[r2SCAN meta-GGA] LaPdP [P63/mmc, hexagonal]: R(450 nm) = 38 %, R(550 nm) = 47 %, R(633 nm) = 49 %, R(650 nm) = 49 %
[r2SCAN meta-GGA] CaIrGaSn [C2/m, monoclinic]: R(450 nm) = 43 %, R(550 nm) = 47 %, R(633 nm) = 55 %, R(650 nm) = 56 %
[r2SCAN meta-GGA] CaIn2N2 [R-3m]: R(450 nm) = 28 %, R(550 nm) = 36 %, R(633 nm) = 39 %, R(650 nm) = 40 %
[r2SCAN meta-GGA] CoPt [C2/m, monoclinic]: R(450 nm) = 61 %, R(550 nm) = 66 %, R(633 nm) = 68 %, R(650 nm) = 68 %
[r2SCAN meta-GGA] Pt3AlSi5 [C2/c, monoclinic]: R(450 nm) = 34 %, R(550 nm) = 34 %, R(633 nm) = 43 %, R(650 nm) = 45 %
[r2SCAN meta-GGA] ordered Sn2Sb0.5As2.5 [I4/mmm, tetragonal]: R(450 nm) = 79 %, R(550 nm) = 79 %, R(633 nm) = 77 %, R(650 nm) = 76 %
[r²SCAN+rVV10] CaAgBi [P63/mmc, hexagonal]: R(450 nm) = 60 %, R(550 nm) = 59 %, R(633 nm) = 54 %, R(650 nm) = 52 %
[r2SCAN meta-GGA] BaMgZnSi2 [I-4m2]: R(450 nm) = 51 %, R(550 nm) = 49 %, R(633 nm) = 46 %, R(650 nm) = 46 %
[r2SCAN meta-GGA] La2RhGe3 [Pmm2, orthorhombic]: R(450 nm) = 47 %, R(550 nm) = 53 %, R(633 nm) = 52 %, R(650 nm) = 53 %
[r2SCAN meta-GGA] ordered YSe0.5S0.5 [R3m, rhombohedral]: R(450 nm) = 24 %, R(550 nm) = 57 %, R(633 nm) = 66 %, R(650 nm) = 65 %
[r2SCAN meta-GGA] Hf2NiAu3Al2 [P3m1, trigonal]: R(450 nm) = 46 %, R(550 nm) = 46 %, R(633 nm) = 44 %, R(650 nm) = 44 %
[r2SCAN meta-GGA] Ti2Pd3Cu [P4mm, tetragonal]: R(450 nm) = 51 %, R(550 nm) = 49 %, R(633 nm) = 48 %, R(650 nm) = 47 %
[r2SCAN meta-GGA] Ba2Pt5Si [I4mm, tetragonal]: R(450 nm) = 47 %, R(550 nm) = 49 %, R(633 nm) = 52 %, R(650 nm) = 53 %
[r2SCAN meta-GGA] Y2Rh9B6 [P6/mmm, hexagonal]: R(450 nm) = 40 %, R(550 nm) = 47 %, R(633 nm) = 52 %, R(650 nm) = 53 %
[r2SCAN meta-GGA] MnAl3 [I4/mmm, tetragonal]: R(450 nm) = 63 %, R(550 nm) = 61 %, R(633 nm) = 59 %, R(650 nm) = 59 %
[r2SCAN meta-GGA] HfTi6Mn2 [C2/m, monoclinic]: R(450 nm) = 59 %, R(550 nm) = 56 %, R(633 nm) = 55 %, R(650 nm) = 55 %